First-principles data

Crystal	Symmetry	Method	Result
Mo2O5	C2/c	r2SCAN+U	unit-cell volume 325.4 Å³; number of formula units Z 4
As2GaIn2P	Cm	GGA-PBEsol	unit-cell volume (12 atoms) 303.5 Å³
antifluorite K2O	-	BLYP	unit-cell volume (Z = 4) 281.5 Å³
FeGeLiO4	R3	r2SCAN+U	unit-cell volume (hexagonal axes) 1614 Å³; number of formula units Z 18; volume per atom 12.81 Å³
O2Si	I-42d	DFT-LDA	unit-cell volume (36 atoms) 394.2 Å³
B20 NiSi	P213	r2SCAN meta-GGA	unit-cell volume 88.96 Å³; number of atoms in the cell 8
AgAu5Sc6	Cmmm	r2SCAN meta-GGA	unit-cell volume 467.3 Å³; number of formula units Z 2; volume per atom 19.47 Å³
Mg4S2SeTe	Cm	r2SCAN meta-GGA	unit-cell volume 328.7 Å³; number of formula units Z 2; volume per atom 20.54 Å³
ordered In0.5Ga0.5As0.25Sb0.75	Pm	MS2	unit-cell volume 238.6 Å³; number of atoms in the cell 8; volume per atom 29.83 Å³
K4BeP2	R-3m	r2SCAN meta-GGA	unit-cell volume (hexagonal axes, Z = 3) 676.1 Å³
La7Nb24O72Sc	Cm	r2SCAN meta-GGA	unit-cell volume (Z = 2) 2908 Å³; volume per atom 13.98 Å³
Cd4HgSe6Zn	P3m1	Stillinger-Weber (force field)	unit-cell volume (Z = 1) 322.0 Å³
Ba2CuO2I	R-3m	PBEsol+U	unit-cell volume (hexagonal axes, Z = 3) 479.8 Å³; volume per atom 26.65 Å³
GeSiSn8	I-4	HSE06 hybrid DFT	unit-cell volume 641.7 Å³; number of formula units Z 2
CaGeHIn	P3m1	HSE06 hybrid DFT	unit-cell volume 81.80 Å³; number of atoms in the cell 4
AgCl4H4N	P-4	r2SCAN+rVV10	unit-cell volume (10 atoms) 181.3 Å³
Au2Cu3	P4/m	r2SCAN meta-GGA	unit-cell volume 139.7 Å³; number of atoms in the cell 10
AgCu2SbSe4	I-42m	r2SCAN meta-GGA	unit-cell volume 386.6 Å³; number of formula units Z 2
alpha-AuTi	-	PET-OMat-S (machine-learned potential)	unit-cell volume (Z = 2) 68.50 Å³
Cr2Ir3Pd2Rh9	Fmm2	GGA-PBEsol	unit-cell volume 861.4 Å³; number of formula units Z 4
C2Mo3N3Ta2	P3m1	GGA-PBEsol	unit-cell volume (10 atoms) 103.4 Å³
2H-CuO2Sc	-	GGA-PBEsol	unit-cell volume (Z = 2) 100.2 Å³; volume per atom 12.53 Å³
Be4Bi3Na	R-3m	r2SCAN meta-GGA	unit-cell volume (hexagonal axes, 24 atoms) 524.8 Å³
rock-salt PbSe	Fm-3m	r2SCAN+rVV10	unit-cell volume (8 atoms) 232.3 Å³
SiTe4Zn2	I-4	HSEsol	unit-cell volume 400.5 Å³; number of atoms in the cell 14; volume per atom 28.61 Å³
ordered Ge0.75Si0.25	P3m1	WC	unit-cell volume 177.3 Å³; number of atoms in the cell 8
Ti2Nb3	R-3m	r2SCAN meta-GGA	unit-cell volume (hexagonal axes, 15 atoms) 264.2 Å³
Pt3Se8Ta2	Pbam	r2SCAN meta-GGA	unit-cell volume (26 atoms) 607.1 Å³
BaCu2O4	P2/m	r2SCAN meta-GGA	unit-cell volume (Z = 4) 439.6 Å³; volume per atom 15.70 Å³
BaGaN3TaY	P21/m	r2SCAN meta-GGA	unit-cell volume 496.7 Å³; number of atoms in the cell 28; volume per atom 17.74 Å³
V4GaSnC2	P-6m2	HSE12	unit-cell volume (8 atoms) 97.75 Å³; volume per atom 12.22 Å³
O8SrV2Zr	P-3m1	r2SCAN meta-GGA	unit-cell volume 188.1 Å³; number of formula units Z 1